DFT results

Task: estimate the r2SCAN result for tetragonal AuGaLaMg$_{2}$ in I4mm.
Answer: optical absorption per unit volume of a small spherical particle in water between 400 and 700 nm 21 μm²/μm³ and optical absorption per unit volume of a small spherical particle in water between 700 and 1350 nm 5.1 μm²/μm³

Task: estimate the r2SCAN result for Sr2Pt9Al16 in Immm.
Answer: optical absorption per unit volume of a small spherical particle in water between 400 and 700 nm 22 μm²/μm³ and optical absorption per unit volume of a small spherical particle in water between 700 and 1350 nm 4.9 μm²/μm³

Q: What does r2SCAN give for tetragonal GaMg$_{4}$Sr$_{5}$ in P4/mmm?
A: The optical absorption per unit volume of a small spherical particle in water between 400 and 700 nm is 35 μm²/μm³ and the optical absorption per unit volume of a small spherical particle in water between 700 and 1350 nm is 8.8 μm²/μm³.

Task: estimate the r2SCAN+rVV10 result for Bi10Te3 in R-3m.
Answer: optical absorption per unit volume of a small spherical particle in water between 400 and 700 nm 7.1 μm²/μm³ and optical absorption per unit volume of a small spherical particle in water between 700 and 1350 nm 2.4 μm²/μm³

Q: What does r2SCAN give for cubic HfInRu$_{2}$ in Fm$\bar{3}$m?
A: The optical absorption per unit volume of a small spherical particle in water between 400 and 700 nm is 11 μm²/μm³ and the optical absorption per unit volume of a small spherical particle in water between 700 and 1350 nm is 6.4 μm²/μm³.

Q: What does r2SCAN give for IrNb3S6 in P6322?
A: The optical absorption per unit volume of a small spherical particle in water between 400 and 700 nm is 11 μm²/μm³ and the optical absorption per unit volume of a small spherical particle in water between 700 and 1350 nm is 4.8 μm²/μm³.

Q: What does r2SCAN give for tetragonal Fe$_{3}$Rh$_{2}$ in I4/mmm?
A: The optical absorption per unit volume of a small spherical particle in water between 400 and 700 nm is 11 μm²/μm³ and the optical absorption per unit volume of a small spherical particle in water between 700 and 1350 nm is 5.4 μm²/μm³.

Task: estimate the r2SCAN+rVV10 result for rhombohedral Ga$_{3}$SeTe$_{4}$Y$_{8}$ in R$\bar{3}$m.
Answer: optical absorption per unit volume of a small spherical particle in water between 400 and 700 nm 17 μm²/μm³ and optical absorption per unit volume of a small spherical particle in water between 700 and 1350 nm 10 μm²/μm³

Q: What does r2SCAN give for monoclinic Ge$_{4}$Ni$_{2}$Sc$_{3}$ in C2/m?
A: The optical absorption per unit volume of a small spherical particle in water between 400 and 700 nm is 13 μm²/μm³ and the optical absorption per unit volume of a small spherical particle in water between 700 and 1350 nm is 5.6 μm²/μm³.

Task: estimate the r2SCAN result for hexagonal C$_{2}$PSbZr$_{4}$ in P$\bar{6}$m2.
Answer: optical absorption per unit volume of a small spherical particle in water between 400 and 700 nm 17 μm²/μm³ and optical absorption per unit volume of a small spherical particle in water between 700 and 1350 nm 4.7 μm²/μm³

Q: What does r2SCAN give for orthorhombic Nb$_{14}$TaTi in Cmmm?
A: The optical absorption per unit volume of a small spherical particle in water between 400 and 700 nm is 14 μm²/μm³ and the optical absorption per unit volume of a small spherical particle in water between 700 and 1350 nm is 4.1 μm²/μm³.

Q: What does r2SCAN give for SrCa2Mg in P4mm?
A: The optical absorption per unit volume of a small spherical particle in water between 400 and 700 nm is 58 μm²/μm³ and the optical absorption per unit volume of a small spherical particle in water between 700 and 1350 nm is 6.0 μm²/μm³.

Task: estimate the r2SCAN result for ScMn3B2 in P6/mmm.
Answer: optical absorption per unit volume of a small spherical particle in water between 400 and 700 nm 14 μm²/μm³ and optical absorption per unit volume of a small spherical particle in water between 700 and 1350 nm 6.5 μm²/μm³

Q: What does r2SCAN give for orthorhombic Au$_{3}$Ca$_{2}$Ge$_{2}$In$_{4}$ in Cmmm?
A: The optical absorption per unit volume of a small spherical particle in water between 400 and 700 nm is 16 μm²/μm³ and the optical absorption per unit volume of a small spherical particle in water between 700 and 1350 nm is 5.9 μm²/μm³.

Q: What does r2SCAN give for Cu3AsS4 in P-43m?
A: The optical absorption per unit volume of a small spherical particle in water between 400 and 700 nm is 11 μm²/μm³ and the optical absorption per unit volume of a small spherical particle in water between 700 and 1350 nm is 7.9 μm²/μm³.

Task: estimate the r2SCAN result for Sc8Ag in I4/mmm.
Answer: optical absorption per unit volume of a small spherical particle in water between 400 and 700 nm 23 μm²/μm³ and optical absorption per unit volume of a small spherical particle in water between 700 and 1350 nm 6.9 μm²/μm³